DFT results

| crystal | symmetry | functional | net magnetization [μB/atom] |
|---|---|---|---|
| Cu3MnCr8Se16 | R3m | r2SCAN | 0.94 |